DFT results

Within r²SCAN+rVV10 with HSE06 band edges, SiGe(110) (F-43m) contacted by Pt(110) (Fm-3m) (remark: this method failed a lab check: a barrier's change between two metals on one substrate) is found to have an electron barrier of 1.01 eV and a hole barrier of -0.00641 eV.